Computed values

| compound | space group | functional | result |
|---|---|---|---|
| C16H24N6O8 | P-1 | r2SCAN+rVV10 | mean Bader basin volume V_Bader of C 7.9 Å3; mean Bader basin volume V_Bader of H 4.7 Å3; mean Bader basin volume V_Bader of O 16.7 Å3; mean Bader basin volume V_Bader of N 12.9 Å3 |
| monoclinic CoFeP₄O₁₂ | #15 | r2SCAN+U | cobalt electric field gradient (Vzz) 8.79 ×10²¹ V/m²; (Vxx − Vyy)/Vzz at the Co site 0.98; magnitude of CQ(Co) 89.2 MHz; position of the highest-frequency peak in the cobalt NQR spectrum 17.1 MHz; iron electric field gradient (Vzz) 19.6 ×10²¹ V/m²; (Vxx − Vyy)/Vzz at the Fe site 0.26 |
| trigonal Cs₂GdYTe₄ | #164 | DFT-HSE06 | computed direct gap Eg^dir 1.98 eV; computed band gap including spin-orbit coupling 1.71 eV |
| monoclinic Cs₃TlBr₆ | #14 | r2SCAN+rVV10 | mean Bader basin volume V_Bader of Cs 40.1 Å3; mean Bader basin volume V_Bader of Tl 19.4 Å3; mean Bader basin volume V_Bader of Br 43.1 Å3 |